Formula  Method  Atomic volume [Å³/atom]
alpha-GaGeTe  r²SCAN+rVV10  27.7